Calculated properties

DFT (PBE) run on CeRuSi (space group P4/nmm) finished: unit-cell volume = 119.9 Å³, number of atoms in the cell = 6
r2SCAN+rVV10 run on monoclinic CaIrLa2O6 (space group P21/m, monoclinic) finished: unit-cell volume = 290.2 Å³, number of formula units Z = 2, volume per atom = 14.51 Å³
PET-OMat-S (machine-learned potential) run on trigonal CMo3N3Ta (space group P3m1, trigonal) finished: unit-cell volume = 83.25 Å³, number of formula units Z = 1, volume per atom = 10.41 Å³
DFT (r2SCAN) run on triclinic O8TeWZr (space group P1, triclinic) finished: unit-cell volume (22 atoms) = 267.5 Å³
DFT (LDA) run on tetragonal MgS (space group P42/mnm, tetragonal) finished: unit-cell volume = 185.8 Å³, number of atoms in the cell = 8
PBE+U run on monoclinic Co2FeNbO6 (space group P21/c, monoclinic) finished: unit-cell volume = 214.6 Å³, number of atoms in the cell = 20
DFT (PBEsol) run on monoclinic AgCaMgSr (space group Pm, monoclinic) finished: unit-cell volume (Z = 2) = 250.0 Å³
HSEsol run on tetragonal CaCsLiTe2 (space group I-4m2, tetragonal) finished: unit-cell volume = 374.2 Å³, number of formula units Z = 2
DFT (LDA) run on tetragonal AlAs2In (space group P4/mmm, tetragonal) finished: unit-cell volume = 81.80 Å³, number of formula units Z = 1
hybrid DFT (HSE06) run on BaRuIrGe2 (space group I-4m2) finished: unit-cell volume = 207.6 Å³, number of atoms in the cell = 10
SevenNet-l3i5 (machine-learned potential) run on tetragonal CoCu4Mg2Pt (space group I4/mmm, tetragonal) (remark: not the ground state) finished: unit-cell volume (16 atoms) = 216.7 Å³
DFT (r2SCAN) run on cubic K2Te (space group Fm-3m, cubic) finished: unit-cell volume = 548.2 Å³, number of formula units Z = 4
PBEsol+D3(BJ) run on sinoite (N2OSi2) finished: unit-cell volume (20 atoms) = 231.1 Å³, volume per atom = 11.55 Å³
rev-vdW-DF2 run on rhombohedral I4PbSn (space group R-3m, rhombohedral) finished: unit-cell volume (hexagonal axes, Z = 3) = 750.1 Å³
hybrid DFT (HSE06) run on orthorhombic Mg5STe4 (space group Imm2, orthorhombic) finished: unit-cell volume = 621.8 Å³, number of formula units Z = 2
DFT (PBE) run on orthorhombic CoGe3Pt (space group Pnma, orthorhombic) finished: unit-cell volume (Z = 4) = 322.0 Å³